With r2SCAN + SOC, we obtain for holes in AgScTe2 (space group P-3m1) (remark: The undoped crystal's own electrons and holes change the coefficient by 10 μV/K or more up to 10¹⁸ per cm³ at 300 K, up to 10¹⁹ at 600 K and up to 10²⁰ at 900 K, and the second set's often at heavier doping and lower temperature too. Those values hang on the gap, and on giving electrons and holes the same relaxation time. r2SCAN usually makes a gap too narrow. HSE06 gives these bands a gap of 0.52 eV) a Seebeck coefficient at 300 K (doping 1e+18 per cm³) of 222 μV/K, a Seebeck coefficient at 300 K (doping 1e+19 per cm³) of 122 μV/K and a Seebeck coefficient at 300 K (doping 1e+20 per cm³) of 37 μV/K. With r2SCAN+rVV10, we obtain for C12H8N4NiO2 (space group P21/c) an elastic constant (C46) of 20.2 GPa. Calculations on RhY2 (space group #139) with DFT (r2SCAN) yield a formation energy of -0.6 eV/atom. Calculations on Ga4MnZnS8 (space group #81) with DFT (r2SCAN) yield a rms displacement at 298 K (S, c) of 0.100 Å and a rms displacement at 298 K (S, perpendicular to c) of 0.098 Å. With r2SCANh, of the electrons alone, at long wavelengths, we obtain for Ta3Li3OS2F12 (space group #63) a birefringence of 0.169 and a refractive index of 1.509. With DFT (r2SCAN), we obtain for WTiAs4 (space group #8) an elastic constant (C11) of 326 GPa, an elastic constant (C12) of 55.5 GPa, an elastic constant (C13) of 59.1 GPa, an elastic constant (C22) of 233 GPa, an elastic constant (C23) of 77.1 GPa and an elastic constant (C33) of 257 GPa. Calculations on a sheet of Sr2ZnO2I2 (space group I4/mmm) (3 layers) with r2SCAN+D3(BJ) yield a cleavage energy of 0.3 J/m2. With DFT (r2SCAN), we obtain for Mn3As (space group #63) a field gradient Vzz (As) of -2.19 ×10²¹ V/m², a field gradient's asymmetry (As) of 0.09, a quadrupole coupling size (As) of 16.4 MHz and a highest NQR line (As) of 8.23 MHz. With PET-OMat-S (machine-learned potential), we obtain for Nb3B4 (space group #71) (under +3% shear between [010] and [001]) a lowest optical phonon at the zone centre (negative if imaginary) of 188.5 cm⁻¹. With DFT (r2SCAN), we obtain for InY3 (space group #221) a formation energy of -0.3 eV/atom. With PBEsol, harmonic, on the crystal relaxed again in that, we obtain for BaMnO3 (space group P63mc) a highest phonon at Γ with LO-TO splitting of 678 cm⁻¹. Calculations on zinc blende magnesium selenide (temperature: 300, mass of: Mg, mass: 79.0) with Boltzmann equation in r2SCAN+rVV10, with Mg's mass set to 79 yield a mean lattice thermal conductivity at 300 K by the Boltzmann equation in r2SCAN, with one element's mass changed of 16.01 W/(m K), a lattice thermal conductivity in its best direction at 300 K by the Boltzmann equation in r2SCAN, with one element's mass changed of 16.01 W/(m K), a lattice thermal conductivity in its worst direction at 300 K by the Boltzmann equation in r2SCAN, with one element's mass changed of 16.01 W/(m K), a ratio of the best direction's lattice thermal conductivity to the worst's at 300 K by the Boltzmann equation in r2SCAN, with one element's mass changed of 1.00, a mean lattice thermal conductivity with one isotope of each element at 300 K by the Boltzmann equation in r2SCAN, with one element's mass changed of 17.05 W/(m K) and a mean width of the phonons, as a share of their frequency, at 300 K by the Boltzmann equation in r2SCAN, with one element's mass changed of 0.97 %. Calculations on the (10-11) surface plane of Ni2Ge (dinickel germanide) (space group #189) (ISPIN = 1) with DFT (r2SCAN) yield a surface energy of 1.5 J/m2. With SCAN+rVV10, we obtain for VGe2 (space group I4/mmm) a density of states within about 0.2 eV of the Fermi level of 0.406 states/eV per atom and a mean Fermi velocity of 5.154 10⁵ m/s. Calculations on rhombohedral BaTiF6(01-12) deposited on rhombohedral Al2O3(01-12), lattice match 2 with r2SCAN+rVV10 yield a work of separation of 1.07 J/m², a shortest distance across of 1.81 Å and an interface dipole of -0.965 eV. Calculations on TaMgSr2O6 (space group #225) with DFT (r2SCAN) yield a mean Bader charge (Sr) of 1.64 e, a mean Bader charge (Mg) of 1.76 e, a mean Bader charge (Ta) of 2.98 e and a mean Bader charge (O) of -1.34 e. With DFT (r2SCAN), we obtain for Rh2NiMgN (space group #123) an absorption of a small sphere in water (400 to 700 nm) of 25 μm²/μm³ and an absorption of a small sphere in water (700 to 1350 nm) of 5.0 μm²/μm³. Calculations on InCu5 (space group #155) with DFT (r2SCAN) yield a density of states within about 0.2 eV of the Fermi level of 0.283 states/eV per atom, a Drude plasma energy (mean over directions) of 8.002 eV, a Drude plasma energy (in the basal plane) of 7.664 eV, a Drude plasma energy (along c) of 8.640 eV, a resistivity times mean free path, ρλ (mean over directions) of 8.667 10⁻¹⁶ Ω m² and a resistivity times mean free path, ρλ (in the basal plane) of 9.348 10⁻¹⁶ Ω m². Calculations on AlGaIn2As3P (space group #8) with SevenNet-l3i5 (machine-learned potential) yield a volume of 26 Å³/atom. With DFT (r2SCAN), we obtain for Zr3NbCo8 (space group R3m) an electrons per atom (filled shells, Zr 4d) of 3.2, a band centre from the Fermi level (filled shells, Zr 4d) of -2.58 eV, an electrons per atom (filled shells, Nb 4d) of 4.4, a band centre from the Fermi level (filled shells, Nb 4d) of -2.27 eV, an electrons per atom (filled shells, Co 3d) of 7.8 and a band centre from the Fermi level (filled shells, Co 3d) of -2.51 eV. Calculations on the (112) surface plane of ordered Cd0.5Zn0.5Te (space group #115) (terminated by Te over CdZn, from the bulk band edges) with hybrid DFT (HSE06) yield a surface ionization energy of 5.6 eV. Calculations on a Cr interstitial (Cr(i)) in rhombohedral BTO with r2SCAN with HSE06 band edges (remark: further charges may be stable) yield a zero phonon line (electron capture at charge +3) of 2.28 eV, a relaxation energy (electron capture at charge +3) of 0.75 eV, a mean phonon energy (electron capture at charge +3) of 72 meV, a lower bound on the Huang Rhys factor (electron capture at charge +3) of 10.4, a classical barrier to nonradiative capture (electron capture at charge +3) of 0.78 eV and an emission peak if radiative (electron capture at charge +3) of 1.53 eV. Calculations on InCuGeS4 (space group #82) with DFT (r2SCAN) (remark: signs depend on the cell's orientation) yield a second-harmonic coefficient (d31) of 41.0 pm/V and a second-harmonic coefficient (d14) of 20.5 pm/V. With r2SCAN+rVV10, we obtain for Fm-3m Ag(100) on Fm-3m PbSe(100) a shortest distance across of 2.72 Å and an interface dipole of 0.327 eV.